Calculated properties

compound & symmetry & case & theory & remark & result \\
\hline
La$_{5}$YIn$_{3}$ & #193 & - & r2SCAN & - & resistivity times mean free path along worst axis 41.1 ×10⁻¹⁶ Ω m²; spin polarisation of current 3 % \\
Dy$_{2}$Zn(SO$_{4}$)$_{2}$(TeO$_{3}$)$_{2}$ & #2 & - & r2SCAN & - & mean electron effective mass 2.70 electron masses \\
magnesium silicon diphosphide & #92 & - & r2SCAN & - & net magnetic moment 0.00 μB per atom \\
YZr3N4 & Pm-3m & - & r2SCAN & - & bulk modulus 238 GPa \\
C$_{18}$H$_{14}$N$_{8}$ & #2 & - & r²SCAN+rVV10 shifted to the HSE06 gap & - & refractive index at long wavelengths 1.83; electronic permittivity 3.34; refractive index at 589 nm 1.89; birefringence at long wavelengths 0.365; birefringence at 589 nm 0.434; Abbe number 17 \\
ZrMoMn & #74 & - & r2SCAN & - & mean Bader basin volume (Zr) 15.1 Å³; mean Bader basin volume (Mo) 20.2 Å³; mean Bader basin volume (Mn) 15.4 Å³ \\
Fm-3m Au(100) on I-4 ZnGa2S4(100), fit 2 & - & - & r²SCAN+rVV10 with HSE06 band edges & this method failed a lab check: a barrier's change between two metals on one substrate & electron barrier 1.81 eV; hole barrier 1.76 eV \\
Zr$_{3}$RuO & #63 & - & r2SCAN & - & interband ε2 (0.5 eV) 61; interband ε2 (0.75 eV) 44; interband ε2 (1 eV) 38; interband ε2 (1.25 eV) 28; interband ε2 (1.5 eV) 24; interband ε2 (2 eV) 21 \\
SrTiP2O8 & P-3m1 & - & MACE-MPA-0+D3(BJ) (machine-learned potential) & - & formation energy -2.90 eV per atom \\
C15H11BrN2O & P-1 & - & r²SCAN+rVV10 & - & nearest neighbours (H–N) 1.04 Å; nearest neighbours (C–H) 1.08 Å; nearest neighbours (C–O) 1.24 Å; nearest neighbours (C–N) 1.30 Å; nearest neighbours (C–C) 1.38 Å; nearest neighbours (C–Br) 1.90 Å \\
SiSeS & #14 & - & r²SCAN+rVV10, quasi-harmonic to first order & - & mean linear thermal expansion at 300 K by r2SCAN 17.0 10⁻⁶/K; mean linear thermal expansion from 300 to 1000 K by r2SCAN 17.5 10⁻⁶/K; mean Grüneisen parameter at 300 K by r2SCAN 0.57; thermal pressure coefficient at 300 K by r2SCAN 0.82 MPa/K \\
Dy$_{2}$NiAs$_{2}$ & #194 & n-type carriers & r²SCAN+SOC & The undoped crystal's own electrons and holes change the coefficient by 10 μV/K or more up to 10²¹ per cm³ at 300 K, up to 10²¹ at 600 K and up to 10²¹ at 900 K, and the second set's often at heavier doping and lower temperature too. Those values hang on the overlap, and on giving electrons and holes the same relaxation time. r2SCAN can close a real gap. In the DFT code and without spin-orbit coupling, HSE06 gives these bands no gap & Seebeck coefficient at 300 K (doping 1e+18 per cm³) -8 μV/K; Seebeck coefficient at 300 K (doping 1e+19 per cm³) -9 μV/K; Seebeck coefficient at 300 K (doping 1e+20 per cm³) -10 μV/K; Seebeck coefficient at 300 K (doping 1e+21 per cm³) -18 μV/K \\